Calculated properties

formula; space group; method; result
BaFe2Nb4O14; P-1; HSE; magnitude of the largest Fe magnetic moment within atomic spheres 4.05 μB
Na3PaHf2S6; C2/m; HSE; "magnitude of the largest Pa magnetic moment within atomic spheres 0.87 μB; magnitude of the largest Hf magnetic moment within atomic spheres 0.27 μB"
AuU(PO4)2; C2/m; HSE; magnitude of the largest U magnetic moment within atomic spheres 0.89 μB
BiCu2VO6; P-1; HSE; magnitude of the largest Cu magnetic moment within atomic spheres 0.75 μB
Cs3Pt2O4; Cmcm; HSE; "magnitude of the largest Pt magnetic moment within atomic spheres 0.30 μB; magnitude of the largest O magnetic moment within atomic spheres 0.10 μB"
RuI3 (ruthenium(III) iodide); R-3; HSE; magnitude of the largest Ru magnetic moment within atomic spheres 0.80 μB
Ni5Te2O12; C2; HSE; "magnitude of the largest Ni magnetic moment within atomic spheres 1.72 μB; magnitude of the largest O magnetic moment within atomic spheres 0.13 μB"
ScTi2VO6; P1; HSE; "magnitude of the largest V magnetic moment within atomic spheres 2.10 μB; magnitude of the largest Ti magnetic moment within atomic spheres 0.65 μB"